First-principles data

| Formula | Space group | Functional | Result |
|---|---|---|---|
| AlFe2BiO6 | R3 | PET-OMat-S (machine-learned potential) | unit cell volume (hexagonal axes, 30 atoms) 343.2 Å³ |
| NbNi6Si | P-6m2 | LDA | unit cell volume 87.54 Å³; number of formula units Z 1; volume per atom 10.94 Å³ |
| NiPd2Bi4 | C2/m | r²SCAN | unit cell volume (14 atoms) 327.0 Å³; volume per atom 23.36 Å³ |
| double perovskite barium iron molybdate | - | GGA-PBE | unit cell volume 536.8 Å³; number of formula units Z 4 |
| Ti4GeC3 | P63/mmc | r²SCAN | unit cell volume 187.8 Å³; number of atoms in the cell 16 |
| Al2Fe2Ba2H13 | P3m1 | r²SCAN | unit cell volume 183.5 Å³; number of atoms in the cell 19 |
| NdTbGaAlO6 | P-1 | r²SCAN | unit cell volume (20 atoms) 217.8 Å³ |
| BaSrCu2Se2F2 | P4mm | GGA-PBEsol | unit cell volume 149.1 Å³; number of formula units Z 1 |